We ran r²SCAN on Ca2(OH)2IBr (Cm) and found that its effective hole mass for density of states calculations is 5.3 mₑ, its effective DOS Nv (T = 300 K) is 3e+20 cm^-3 and its energy separation ΔE to the next valence band is 0.65 eV.
We ran r2SCAN+rVV10 on LuSeI (Pmmn) and found that its effective hole mass for density of states calculations is 0.81 mₑ, its effective DOS Nv (T = 300 K) is 1.8e+19 cm^-3 and its energy separation ΔE to the next valence band is 0.04 eV.